## monoclinic Pb2ZrTiO6 [Cm]
r²SCAN results
remark: signs depend on the cell's orientation
Pockels coefficient (r53): 25.2 pm/V
Pockels coefficient (r33): -11.9 pm/V
Pockels coefficient (r11): 9.92 pm/V
Pockels coefficient (r23): -7.75 pm/V
Pockels coefficient (r13): 5.16 pm/V
Pockels coefficient (r31): 4.70 pm/V

## monoclinic MgIn2Te2Se2 [C2]
r2SCAN and r2SCAN+rVV10 results
remark: signs depend on the cell's orientation
Pockels coefficient (r63): 0.47 pm/V
Pockels coefficient (r22): 0.10 pm/V

## rhombohedral Li8TaNb7O24 [R3]
r²SCAN results
remark: signs depend on the cell's orientation
Pockels coefficient (r33): -26.4 pm/V
Pockels coefficient (r51): -16.2 pm/V
Pockels coefficient (r13): -8.95 pm/V
Pockels coefficient (r22): 4.88 pm/V
Pockels coefficient (r11): 0.12 pm/V
Pockels coefficient (r41): -0.01 pm/V

## orthorhombic Y2Si(PO4)2(P2O7) [P21212]
r²SCAN results
remark: signs depend on the cell's orientation
Pockels coefficient (r41): -0.60 pm/V
Pockels coefficient (r52): -0.29 pm/V
Pockels coefficient (r63): -0.13 pm/V

## monoclinic Ti3SnO8 [P2]
r²SCAN results
remark: signs depend on the cell's orientation
Pockels coefficient (r41): 6.77 pm/V
Pockels coefficient (r22): 5.85 pm/V
Pockels coefficient (r63): 4.00 pm/V
Pockels coefficient (r43): 2.35 pm/V
Pockels coefficient (r12): 2.31 pm/V
Pockels coefficient (r61): 1.70 pm/V

## Mg2Mo3O8 [P63mc]
r2SCAN and r2SCAN+U results
remark: signs depend on the cell's orientation
Pockels coefficient (r33): 9.92 pm/V
Pockels coefficient (r51): -3.03 pm/V
Pockels coefficient (r13): -2.74 pm/V

## monoclinic BeSnAsP [Cc]
r²SCAN results
remark: signs depend on the cell's orientation
Pockels coefficient (r62): 0.10 pm/V
Pockels coefficient (r31): 0.09 pm/V
Pockels coefficient (r33): 0.06 pm/V
Pockels coefficient (r21): 0.04 pm/V

## Ga2SnO4 [Ama2]
r²SCAN results
remark: signs depend on the cell's orientation
Pockels coefficient (r51): 7.63 pm/V
Pockels coefficient (r42): 2.62 pm/V
Pockels coefficient (r33): 2.30 pm/V
Pockels coefficient (r13): 2.16 pm/V
Pockels coefficient (r23): 1.72 pm/V

## monoclinic Li2In2SiS6 [Cc]
r²SCAN results
remark: signs depend on the cell's orientation
Pockels coefficient (r23): -0.45 pm/V
Pockels coefficient (r62): -0.37 pm/V
Pockels coefficient (r13): -0.25 pm/V
Pockels coefficient (r21): 0.08 pm/V

## HgZn3S4 [Pmn21]
r²SCAN results
remark: signs depend on the cell's orientation
Pockels coefficient (r33): -3.93 pm/V
Pockels coefficient (r13): 2.22 pm/V
Pockels coefficient (r51): 2.03 pm/V
Pockels coefficient (r23): 1.94 pm/V
Pockels coefficient (r42): 1.80 pm/V

## rhombohedral SrLa2ZrO6 [R3]
r²SCAN results
remark: signs depend on the cell's orientation
Pockels coefficient (r13): -3.03 pm/V
Pockels coefficient (r11): -2.12 pm/V
Pockels coefficient (r51): -1.14 pm/V
Pockels coefficient (r22): -0.69 pm/V
Pockels coefficient (r33): -0.20 pm/V
Pockels coefficient (r41): -0.01 pm/V

## orthorhombic Ca3ZnAl4O10 [Pca21]
r²SCAN results
remark: signs depend on the cell's orientation
Pockels coefficient (r33): -0.23 pm/V
Pockels coefficient (r51): 0.18 pm/V
Pockels coefficient (r13): -0.17 pm/V
Pockels coefficient (r23): 0.17 pm/V
Pockels coefficient (r42): 0.07 pm/V